BaCo4TiO7 in F-43m; r2SCAN+U; unit cell volume (Z = 4): 641.7 Å³
CdZnSe2 in R3m; PET-OMat-S (machine-learned potential); unit-cell volume (hexagonal axes): 320.4 Å³; number of formula units Z: 3
LiPtIn2 in Fm-3m; GAM; conventional cell volume (Z = 4): 296.9 Å³
Sc3Mn18Sn19 in C2/m; r²SCAN; unit cell volume: 1533 Å³; number of atoms in the cell: 80
RaSrMgMoO6 in F-43m; MS0; volume of the unit cell (Z = 4): 526.4 Å³; volume per atom: 13.16 Å³
MnVBO4 in Pnma; HSE06; unit cell volume (28 atoms): 264.6 Å³
Hf2ZrGeO8 in Pmm2; SevenNet-0 (machine-learned potential); unit cell volume (12 atoms): 134.3 Å³; volume per atom: 11.19 Å³
YHfZn6 in P-6m2; r2SCAN-L; conventional cell volume: 135.0 Å³; number of atoms in the cell: 8
Cu3VO4 in I-42m; r²SCAN; cell volume V: 183.5 Å³; number of formula units Z: 2
MgAu2In in Fm-3m; r²SCAN; unit cell volume: 298.2 Å³; number of atoms in the cell: 16
AgVF8 in P-1; r2SCAN+U; unit cell volume: 130.4 Å³; number of formula units Z: 1
Al2SnBr6 in R3; HSE06+D3; unit cell volume (hexagonal axes, Z = 3): 952.5 Å³; volume per atom: 35.28 Å³
NbVCu4 in C2/m; PBEsol (remark: doubtful: it relaxed to a cell whose proportions differ from the given one's by over 8%); unit cell volume (Z = 2): 152.9 Å³
Mg3Co7B2 in R-3m; r²SCAN; volume of the conventional unit cell (hexagonal axes): 428.8 Å³; number of atoms in the cell: 36; volume per atom: 11.91 Å³
alpha-GeSe in Pnma; revPBE+D3 (remark: D3 may have made this false); volume of the unit cell (Z = 4): 188.8 Å³; volume per atom: 23.60 Å³
ordered Ta0.25Nb0.75Ni in I4mm; PBEsol; volume of the conventional unit cell (16 atoms): 225.8 Å³